Computed values

[MACE-MPA-0+D3(BJ) (machine-learned potential)] monoclinic W3Se3S2Te (space group Cm, no. 8): unit-cell volume = 360.8 Å³, number of formula units Z = 2
[HSEsol] monoclinic Mg4SSeTe2 (space group Cm, no. 8): unit-cell volume = 452.3 Å³, number of formula units Z = 2
[PET-OMat-S (machine-learned potential)] orthorhombic MgCd2SSe2 (space group Cmc21, no. 36): unit-cell volume (Z = 4) = 660.1 Å³
[PBEsol] YNbO4 (space group P2/c): unit-cell volume (12 atoms) = 143.9 Å³, volume per atom = 11.99 Å³
[AM05] TiCuNiGa (space group F-43m): unit-cell volume (Z = 4) = 200.8 Å³
[LAK] AlNbO4 (space group I-4m2): unit-cell volume (12 atoms) = 142.0 Å³
[PBE] Al2PAs (space group C2): unit-cell volume = 177.2 Å³, number of atoms in the cell = 8, volume per atom = 22.15 Å³
[PBEsol] monoclinic Ni-Sn compound Ni3Sn4 (space group C2/m, no. 12): unit-cell volume = 244.6 Å³, number of formula units Z = 2
[r2SCAN] orthorhombic Ti-V-Mo compound TiV6Mo5 (space group Cmmm, no. 65): unit-cell volume = 345.8 Å³, number of formula units Z = 2
[PBEsol] cubic Li-Pd-Pt-Be compound LiPdPtBe (space group F-43m, no. 216): unit-cell volume = 183.4 Å³, number of formula units Z = 4, volume per atom = 11.46 Å³
[r2SCAN+rVV10] monoclinic Ga2Si2O7 (space group P21/c, no. 14): unit-cell volume (22 atoms) = 238.3 Å³, volume per atom = 10.83 Å³
[r2SCAN+rVV10] K5V3F20 (space group P-1): unit-cell volume = 387.2 Å³, number of formula units Z = 1
[BEEF-vdW] monoclinic NaBa2Cu3S5 (sodium barium copper sulfide) (space group C2/m, no. 12): unit-cell volume (Z = 4) = 972.4 Å³
[r2SCAN+rVV10] tetragonal BaCdAsF (space group P4/nmm, no. 129): unit-cell volume (Z = 2) = 183.7 Å³
[r2SCAN] Sr6YSc(BO3)6 (space group R-3): unit-cell volume (hexagonal axes, 96 atoms) = 1205 Å³, volume per atom = 12.55 Å³
[PBEsol] trigonal Mg-Ir-Pd compound Mg6IrPd2 (space group P-3m1, no. 164): unit-cell volume = 152.9 Å³, number of formula units Z = 1, volume per atom = 16.99 Å³
[r2SCAN+U] rhombohedral YCr(BO3)2 (space group R-3, no. 148): unit-cell volume (hexagonal axes) = 305.7 Å³, number of atoms in the cell = 30
[PBEsol] tetragonal In2PSb (space group P-4m2, no. 115): unit-cell volume = 96.72 Å³, number of formula units Z = 1
[r2SCAN] rhombohedral Li6BiSb (lithium bismuth antimonide) (space group R-3m, no. 166): unit-cell volume (hexagonal axes) = 435.6 Å³, number of atoms in the cell = 24, volume per atom = 18.15 Å³
[BLYP] SrLaPt2Zn2 (space group P-3m1): unit-cell volume = 147.9 Å³, number of formula units Z = 1
[r2SCAN+rVV10] monoclinic NbTeSe (space group P21/m, no. 11): unit-cell volume = 298.8 Å³, number of formula units Z = 4
[PBE0] Ba15YbO4F24 (space group Cm): unit-cell volume (Z = 2) = 1862 Å³
[PBE] monoclinic TiO (space group C2/m, no. 12): unit-cell volume = 217.1 Å³, number of formula units Z = 10
[SevenNet-0 (machine-learned potential)] Mg2GaAl3O8 (space group R-3m): unit-cell volume (hexagonal axes, 42 atoms) = 419.5 Å³
[HSE06+D3] trigonal BiSI (space group P3m1, no. 156): unit-cell volume = 100.1 Å³, number of formula units Z = 1
[r2SCAN] Au: unit-cell volume (4 atoms) = 70.28 Å³
[PET-OMAD-S+D3(BJ) (machine-learned potential)] alpha-CsPbI3: unit-cell volume (5 atoms) = 231.8 Å³, volume per atom = 46.36 Å³
[PET-MAD-S 1.6 (machine-learned potential)] rhombohedral Au-Be compound AuBe (space group R-3m, no. 166) (remark: doubtful: it relaxed to a cell whose proportions differ from the given one's by over 8%): unit-cell volume (hexagonal axes, 6 atoms) = 81.89 Å³, volume per atom = 13.65 Å³
[PET-MAD-S 1.6 (machine-learned potential)] orthorhombic Mg2CdZnTe2Se2 (space group Pmm2, no. 25): unit-cell volume = 233.5 Å³, number of formula units Z = 1
[MACE-MPA-0 (machine-learned potential)] CsCl-type HgMn (space group Pm-3m): unit-cell volume (Z = 1) = 36.57 Å³
[LDA] hexagonal NbFeB (niobium iron boride) (space group P-62m, no. 189): unit-cell volume = 94.70 Å³, number of atoms in the cell = 9
[PBEsol0] monoclinic In8P3As4Sb (space group Pm, no. 6): unit-cell volume = 436.1 Å³, number of formula units Z = 1, volume per atom = 27.26 Å³